DFT results

According to HSE06, BaLa₈O₂₆Si₆Sr (space group P3) has a computed energy band gap of 6.5 eV.